DFT results

Compound  Space group  Method  Result
monoclinic CsLiCoI4  P2_1/m  r²SCAN+U+rVV10  average Bader volume of Cs 41.5 Å³; average Bader volume of Li 4.3 Å³; average Bader volume of Co 15.1 Å³; average Bader volume of I 51.5 Å³
orthorhombic Mg8PtSn2  Immm  r2SCAN meta-GGA  average Bader volume of Mg 7.9 Å³; average Bader volume of Pt 61.4 Å³; average Bader volume of Sn 55.3 Å³
monoclinic CaMgSi2O6  C2/c  r2SCAN meta-GGA  average Bader volume of Ca 11.5 Å³; average Bader volume of Mg 5.5 Å³; average Bader volume of Si 2.8 Å³; average Bader volume of O 17.1 Å³
monoclinic RbSrFeBr5  C2/c  r²SCAN+U+rVV10  average Bader volume of Rb 30.2 Å³; average Bader volume of Sr 19.5 Å³; average Bader volume of Fe 14.9 Å³; average Bader volume of Br 44.4 Å³
triclinic C12H10CuN2O8  P-1  r²SCAN+rVV10  average Bader volume of N 12.3 Å³; average Bader volume of H 3.3 Å³; average Bader volume of Cu 10.4 Å³; average Bader volume of C 8.3 Å³; average Bader volume of O 15.8 Å³
triclinic C16H14F2N2O2  P-1  r²SCAN+rVV10  average Bader volume of C 9.7 Å³; average Bader volume of H 5.9 Å³; average Bader volume of O 17.5 Å³; average Bader volume of N 12.7 Å³; average Bader volume of F 14.4 Å³
Y2AgIn2  C2/m  r2SCAN meta-GGA  average Bader volume of Y 18.4 Å³; average Bader volume of Ag 26.6 Å³; average Bader volume of In 32.2 Å³
tetragonal Ru2NbGe  I4/mmm  r2SCAN meta-GGA  average Bader volume of Ru 16.3 Å³; average Bader volume of Nb 12.2 Å³; average Bader volume of Ge 13.9 Å³